First-principles data

| Crystal | Space group | Theory | Remark | Relative energy vs. Pn-3m ordering [meV/atom] |
|---|---|---|---|---|
| Au2ZnGa3 | P4_2/mcm | PBEsol+D3(BJ) | doubtful: it includes the strain energy of another functional's geometry | 6.998 |